Simulation summary

crystal, space group, system, theory, remark, result
NiPt2Fe, P4/mmm, -, GGA-PBEsol, -, "near-Fermi-level density of states (DOS, window half-width ≈ 0.4 eV) 0.954 states/eV per atom; spin polarisation in the vicinity of the Fermi level -50.18 %; highest Γ-point phonon frequency of the simulation cell 251.0 cm-1; maximum site-projected spin moment 3.170 μB"
V₉Te₈, P1, "Nb substituting for vanadium (site 1 of 9), 1 out of 18", DFT-LDA, -, "near-Fermi-level density of states (DOS, window half-width ≈ 0.4 eV) 0.712 states/eV per atom"
Mg₂Lu₃In, P3̄m1, -, r2SCAN+D3(BJ)-ATM, -, "near-Fermi-level density of states (DOS, window half-width ≈ 0.4 eV) 0.681 states/eV per atom"
Ni₁₀HgAu, C2/m, -, optB88-vdW, -, "near-Fermi-level density of states (DOS, window half-width ≈ 0.4 eV) 1.505 states/eV per atom; spin polarisation in the vicinity of the Fermi level -53.99 %; maximum site-projected spin moment 0.522 μB"
TaSe₅, Cmcm, pressurized to 1.5 GPa, HSE06+D3(BJ), -, "near-Fermi-level density of states (DOS, window half-width ≈ 0.4 eV) 0.258 states/eV per atom"
WNi₂, Immm, -, GGA-PBEsol, -, "near-Fermi-level density of states (DOS, window half-width ≈ 0.4 eV) 0.604 states/eV per atom"
MnFe2Al3, Cmmm, -, DFT-LDA, -, "near-Fermi-level density of states (DOS, window half-width ≈ 0.4 eV) 0.847 states/eV per atom; maximum site-projected spin moment 2.305 μB"
MnSc2FeO6, R-3, -, r²SCAN, not the ground state, "near-Fermi-level density of states (DOS, window half-width ≈ 0.4 eV) 0.385 states/eV per atom; spin polarisation in the vicinity of the Fermi level -60.84 %; maximum site-projected spin moment 3.693 μB"
Ti8Mo4NiRh3, Pm-3m, -, MS-PBEl, -, "near-Fermi-level density of states (DOS, window half-width ≈ 0.4 eV) 0.729 states/eV per atom"
CrPt₄, P1̄, -, r²SCAN, -, "near-Fermi-level density of states (DOS, window half-width ≈ 0.4 eV) 1.120 states/eV per atom; maximum site-projected spin moment 3.098 μB"
Cs₂HgF₆, Fm3̄m, "neutral missing F atom, 36-atom supercell", HSE, "doubtful: the run may have ended in a false, metastable or unconverged electronic or spin state", "near-Fermi-level density of states (DOS, window half-width ≈ 0.4 eV) 0.534 states/eV per atom"
Ag₄SiGeSe₂S₄, Cm, -, AM05, -, "near-Fermi-level density of states (DOS, window half-width ≈ 0.4 eV) 0.090 states/eV per atom"